Computed values

Cd3Te2S (space group Cmc21) (temperature: 900, bands: hse06, carriers: electrons, doping: 19) was studied in perturbation theory (r2SCAN), where its ion-clamped dielectric constant passed to AMSET equals 6.8.

trigonal PoSe₂ (space group P3̄m1, no. 164) (temperature: 600, bands: hse06, carriers: holes, doping: 19) was studied in perturbation theory (r2SCAN), where its ion-clamped dielectric constant passed to AMSET equals 18.0.